Calculated properties

tetragonal Al4P3As (P-4m2, tetragonal), uniaxial strain ε = -0.8% along [100] | r2SCAN | unit cell dimension c: 11.08 Å | theoretical density: 2.730 g/cc | average nearest-neighbor distance ⟨dNN⟩: 2.379 Å | min. Al–1NN distance: 2.371 Å | largest Al–ligand distance in the first coordination shell: 2.432 Å | mean ε_trans: 0.197 %
tetragonal SnGeO4 (I-4, tetragonal) | HSE06 (remark: doubtful: two programs disagree under PBEsol) | unit cell dimension c: 7.920 Å
V4Co5Sb5 (I-4), +2% biaxial strain in the (100) plane | r2SCAN | unit cell dimension c: 5.863 Å | theoretical density: 7.666 g/cc | average nearest-neighbor distance ⟨dNN⟩: 2.413 Å | min. V–1NN distance: 2.346 Å | largest V–ligand distance in the first coordination shell: 2.537 Å | strain along the (100) plane normal: -1.550 %